Computed values

Heusler Co$_{2}$MnSi by r2SCAN meta-GGA → average linear thermal expansion coefficient at 1000 K 9.5 10⁻⁶/K, average linear thermal expansion coefficient at 1300 K 9.6 10⁻⁶/K
In$_{7}$AlP$_{8}$ (F$\bar{4}$3m, #216) by r²SCAN+rVV10 → average linear thermal expansion coefficient at 1000 K 5.3 10⁻⁶/K, average linear thermal expansion coefficient at 1300 K 5.3 10⁻⁶/K